[DFT-HSE06] monoclinic LaVO₄: calculated minimum direct band gap = 5.25 eV
[DFT-HSE06] monoclinic KVP₂O₇ (P2₁/c): calculated minimum direct band gap = 3.23 eV
[DFT-HSE06] tetragonal Na₂HgGeS₄ (I4̄2m): calculated minimum direct band gap = 2.55 eV
[DFT-HSE06] O3-NaCoO₂: calculated minimum direct band gap = 4.21 eV, calculated Eg (with SOC) = 4.08 eV
[DFT-HSE06] hexagonal WMo₃Se₂S₆ (P6̄m2): calculated minimum direct band gap = 1.26 eV, calculated Eg (with SOC) = 1.12 eV, calculated direct gap Eg,dir with spin-orbit coupling included = 1.12 eV
[DFT-HSE06] monoclinic CaAg₂(O₂)Br₂ (C2/m): calculated minimum direct band gap = 3.52 eV
[DFT-HSE06] C20H20N4O6S2 (P-1): calculated minimum direct band gap = 3.88 eV, calculated Eg (with SOC) = 3.84 eV
[G0W0 from HSE06] orthorhombic CsNbB₂O₆ (Pmn2₁), on the r2SCAN structure: calculated minimum direct band gap = 6.54 eV
[DFT-HSE06] tetragonal ThTa₄O₁₂ (I4/mmm): calculated minimum direct band gap = 3.63 eV, calculated Eg (with SOC) = 3.47 eV, calculated direct gap Eg,dir with spin-orbit coupling included = 3.57 eV
[DFT-HSE06] monoclinic Co₃FeO₈ (Cc): calculated minimum direct band gap = 1.04 eV
[r²SCAN+rVV10] Rb3Na3MgBr8 (R-3m): calculated minimum direct band gap = 4.64 eV
[DFT-HSE06] triclinic Mg₈Hg₃RhS₁₂ (P1): calculated minimum direct band gap = 2.37 eV